Calculated properties

| Compound | Symmetry | Method | Formation enthalpy [eV atom⁻¹] |
|---|---|---|---|
| YSc2HfAs4 | P2/m | DFT-r2SCAN | -1.53 |